DFT results

r²SCANh predicts that Ba2O7Ta2 (Cmcm) has a formation energy of -3.31 eV per atom.

r2SCAN gives AgIn3Sr (I4mm) a formation energy of -0.42 eV per atom.